Computed values

Zn2LaGeSb [P4/nmm, #129]
functional: r2SCAN
density: 6.875 g/cm³
avg. NN distance rNN: 2.750 Å
lattice parameter along the a axis: 4.792 Å
c-axis lattice parameter: 9.762 Å
d_avg (Zn site to first-shell neighbours): 2.648 Å

Rh2MnLa2 [Immm, #71]
functional: r2SCAN
Bader partial charge averaged over La sites: 1.29 e
Bader partial charge averaged over Mn sites: 0.21 e
Bader partial charge averaged over Rh sites: -1.40 e

CaHf8S16 [P-3m1]
functional: r2SCAN+rVV10
N_3d(EF) of Ca in states/(eV·Ca atom): 0.12
N_5d(EF) of Hf in states/(eV·Hf atom): 0.76
N_3p(EF) of S in states/(eV·S atom): 0.10

AgIr4B3 [Pmmm, #47]
functional: r2SCAN
average Bader volume of Ir: 15.5 Å3
average Bader volume of Ag: 15.3 Å3
average Bader volume of B: 6.0 Å3

Cd3V [Pm-3m, #221]
functional: MACE-MPA-0 (machine-learned potential)
ΔEf: 0.2 eV/atom

CuSrAs [P6_3/mmc, #194]
functional: r2SCAN
G-modulus: 46.5 GPa
Young's modulus: 112 GPa
Poisson's coefficient ν: 0.21
density: 5.61 g/cm³
inverse volume compressibility: 62.3 GPa
AU: 0.28

Ca7RuN6 [Pbcn]
functional: r2SCAN
hole effective mass along a: 0.99 m0
c-axis hole effective mass: 1.5 m0
effective hole mass parallel to b: 9.4 m0

SmNaCs2I6 [Fm-3m, #225]
functional: r2SCAN+rVV10
cell volume per atom: 45 A^3/atom

TiCuS3 [Pnma, #62]
functional: r2SCAN
copper electric field gradient (Vzz): -3.09 ×10²¹ V/m²
EFG asymmetry parameter η at the Cu site: 0.55
magnitude of the Cu quadrupole coupling constant: 16.4 MHz
highest ν_NQR(Cu): 8.61 MHz
titanium electric field gradient (Vzz): -1.89 ×10²¹ V/m²
EFG asymmetry parameter η at the Ti site: 0.54

C3Br3N3 [C2/c], on the lattice of C3Cl3N3
functional: r2SCAN+D3(BJ)
remark: doubtful
directional harmonic mean hole mass ⟨1/mh*⟩⁻¹: 1.212 m0

MnY2Na3O6 [C2/m, #12]
functional: r2SCAN+U shifted to the HSE06 gap
n (λ = 589 nm, E at 31° to c): 1.82
refractive index n along [010] at λ = 589 nm: 1.91
refractive index for 589 nm light polarised at an angle of 13° to the a-axis: 1.99

Sn4Ag2Y3 [C2/m, #12]
functional: r2SCAN
electron occupation of the 4d subshell per yttrium atom: 2.1
yttrium 4d band centre (filled states only, Fermi level at zero): -2.31 eV
electron occupation of the 4d subshell per silver atom: 9.8
silver 4d band centre (filled states only, Fermi level at zero): -5.59 eV
electron occupation of the 5s subshell per tin atom: 1.4
tin 5s band centre (filled states only, Fermi level at zero): -7.89 eV

Sn3TiO8 [Cmmm, #65]
functional: r2SCAN
G-modulus: 103 GPa
Young's modulus: 266 GPa

C2H8Cl5Hg2N [P2_1/c, #14]
functional: r2SCAN+rVV10
nitrogen electric field gradient (Vzz): 1.85 ×10²¹ V/m²
EFG asymmetry parameter η at the N site: 0.93
magnitude of the N quadrupole coupling constant: 0.917 MHz
highest ν_NQR(N): 0.900 MHz

PF3 [Pnma]
functional: HSE06+D3
theoretical energy band gap: 7.2 eV

InBa4I2Br [P2/m, #10]
functional: r2SCAN+rVV10
interband ε2 averaged over 800–2500 nm: 13

Al4AgNa2Si2 [I4/mmm, #139], spin-orbit: if heavy
functional: r2SCAN
electrical resistivity due to phonon scattering at room temperature along the least resistive direction: 15.62 μΩ·cm
electrical resistivity anisotropy ratio (max/min): 25.82
phonon-limited resistivity at 77 K from the Ziman formula (r2SCAN, including any spin-orbit correction): 3.43 μΩ·cm
(1/ρ)(dρ/dT) of the phonon-limited resistivity at room temperature in r2SCAN with any SOC correction: 0.376 % per K
Drude momentum relaxation time of electrons at room temperature in r2SCAN, with any spin-orbit coupling correction included: 18.4 fs
plasma frequency (r2SCAN, with any SOC correction): 3.40 eV

C34H32CoN6O6 [P-1]
functional: r2SCAN+rVV10
electron mass parallel to the a-axis: 2.0 m0
electron effective mass at 10° from [111]: 18 m0

Na2C2O4N8·3H2O [C2, #5]
functional: r2SCAN
remark: signs depend on the cell's orientation
32 component of the linear electro-optic tensor r: -0.97 pm/V
12 component of the linear electro-optic tensor r: 0.54 pm/V

IrLa2Ge3 [P6/mmm, #191], Hf atom occupying a La lattice site (next to 12 Ge), sublattice concentration 1/8
functional: HSE12s
average DOS within approximately ±0.4 eV of the Fermi level: 0.340 states/eV per atom

lead selenide (111)/ferric oxide (0001) heterostructure
functional: r2SCAN+rVV10 with HSE06 band edges
valence band discontinuity ΔEv (positive if higher in PbSe): 2.55 eV

YTi6Ge4 [R-3m]
functional: r2SCAN
density of states at the Fermi level: 0.66 per eV per atom

IrCrSrO6 [P312, #149]
functional: r2SCAN+U and HSE06
remark: signs depend on the cell's orientation
piezo coefficient d14: -2.8 pC/N
piezo coefficient d22: 1.3 pC/N

TaEu6O12 [R-3, #148]
functional: r2SCAN
local magnetic moment on Eu: 5.89 Bohr magnetons

CuMoO3F2 [P21/m]
functional: r2SCAN+U
E above hull: 0.0 meV atom⁻¹
density: 4.60 g/cm³

Al8Au [I4/mmm, #139]
functional: LDA (VWN)
average DOS within approximately ±0.2 eV of the Fermi level: 0.338 states/eV per atom

Ti2RbBr6 [C2/m, #12]
functional: r2SCAN+U+rVV10
avg. spin mag. moment per Ti (own + induced): 1.5 Bohr magnetons

U2PN2 [P-3m1, #164]
functional: r2SCAN
ΔEf: -1.6 eV/atom

CuPbRbCl5 [C2/c, #15]
functional: r2SCAN+U+rVV10
total magnetic moment per atom: 0.0 Bohr magnetons per atom

RbKC2 [Pnma]
functional: r2SCAN shifted to the HSE06 gap
direct absorption edge (α = 1 μm⁻¹): 5.17 eV
theoretical absorption onset relative to the band gap: 0.14 eV
direct absorption edge (α = 10 μm⁻¹): 5.89 eV
α_direct at λ = 589 nm: 0.00 per μm
ideal solar cell efficiency for a 0.5 μm thick absorber with direct absorption only: 0.0 %

WLiCs2F6 [Pmmn, #59]
functional: r2SCAN+U
theoretical smallest valence-to-conduction band separation at the same k-point: 4.00 eV
theoretical band gap including spin-orbit coupling: 3.91 eV

Be3CdTe4 [P-43m, #215]
functional: r2SCAN+rVV10
cell volume per atom: 25 A^3/atom